{"formula": "hexagonal gallium telluride", "sg": "P63/mmc, no. 194", "case": "carriers: electrons", "xc": "PBEsol, with HSE06's band energies", "acoustic-phonon resistivity share ρac/ρ for electrons (nearest 5%) [%]": 20, "HSE06 electron DOS effective mass [m_0]": 0.60, "valley factor for n-type carriers": 3.1}